L10 VIr (P4/mmm, no. 123) | MACE-MPA-0 (machine-learned potential) | cell volume V 27.64 Å³ | number of atoms in the cell 2
alpha-diiron trioxide (R-3c, no. 167) | rigid-ion Morse (force field) | cell volume V (hexagonal axes) 285.2 Å³ | number of formula units Z 6
ordered In0.75Ga0.25Se0.75S0.25 (Cm, no. 8) | PBEsol+D3(BJ) | cell volume V 420.8 Å³ | number of atoms in the cell 16
ScSbSe2S (Pm, no. 6) | HSE06+D3 | cell volume V 255.8 Å³ | number of formula units Z 2 | volume per atom 25.58 Å³
LiBiTi2O6 (Pmm2, no. 25) | SevenNet-l3i5 (machine-learned potential) | cell volume V (Z = 1) 136.6 Å³
KCu2Se2 (I4/mmm, no. 139) | r2SCAN meta-GGA | cell volume V (Z = 2) 214.3 Å³
SrPrAl4 (F-43m, no. 216) | r2SCAN meta-GGA | cell volume V (24 atoms) 537.6 Å³
Ge4Si (C2/m, no. 12) | PET-OMat-S (machine-learned potential) | cell volume V 462.0 Å³ | number of formula units Z 4
SrPd4SbP2 (P4/mmm, no. 123) | r2SCAN meta-GGA | cell volume V (Z = 1) 147.0 Å³
Magnéli phase V5O9 | LAK | cell volume V 288.7 Å³ | number of atoms in the cell 28 | volume per atom 10.31 Å³
NbMo2Rh (P42/mmc, no. 131) | r2SCAN meta-GGA | cell volume V 126.2 Å³ | number of atoms in the cell 8
Sc2PbSnO6 (P4/mmm, no. 123) | DFT (PBE) | cell volume V 137.4 Å³ | number of formula units Z 1
NbNi3 (Pmmn) | DFT (PBEsol) | cell volume V 95.20 Å³ | number of formula units Z 2
ordered SnS0.5SeTe0.5 (P3m1, no. 156) | rVV10 | cell volume V (6 atoms) 168.9 Å³
Co2Pt (I4/mmm, no. 139) | MEAM (force field) | cell volume V (Z = 2) 76.21 Å³
TiTaCuC (R3m) | TM | cell volume V (hexagonal axes) 159.1 Å³ | number of formula units Z 3
CrO2 (R-3m) | r²SCAN+U | cell volume V (hexagonal axes) 98.46 Å³ | number of formula units Z 3 | volume per atom 10.94 Å³
Sr3CaSn16 (Imm2, no. 44) | r2SCAN meta-GGA | cell volume V 1144 Å³ | number of formula units Z 2
PrInSe2 (Amm2, no. 38) | HSE06 hybrid DFT | cell volume V 203.9 Å³ | number of atoms in the cell 8 | volume per atom 25.48 Å³
Ti4CN2 (I4/mmm) | DFT (PBE) | cell volume V 155.5 Å³ | number of formula units Z 2 | volume per atom 11.11 Å³
Sr3AuIn3Ge2 (P-62m, no. 189) | PET-OMAD-S (machine-learned potential) | cell volume V (9 atoms) 227.6 Å³
Ca4AuSb3 (P21/m) | r2SCAN meta-GGA | cell volume V 475.4 Å³ | number of atoms in the cell 16 | volume per atom 29.71 Å³
SnSi (P21, no. 4) | r2SCAN meta-GGA | cell volume V 294.1 Å³ | number of formula units Z 6
Sr2IrGa (R3m, no. 160) | GAM | cell volume V (hexagonal axes) 399.1 Å³ | number of atoms in the cell 12